[r2SCAN] Mn4Ni4H (space group I4/mmm): E_f = -0.24 eV atom⁻¹
[PBE] Ba1 C1 O3 (space group R3m, rhombohedral), +4.5% axial strain in the [0001] direction: energy difference ΔE with respect to the unstrained lattice = 2.534 meV atom⁻¹, longitudinal stress in uniaxial tension (+) or compression (−) = 1.196 GPa
[r2SCAN] Mo1 Sb2 Zr6 (space group P6̄2m, hexagonal): E_f = -0.50 eV atom⁻¹
[r2SCAN] Hf1 O3 Pb1 (space group R3c, rhombohedral): E_f = -2.78 eV atom⁻¹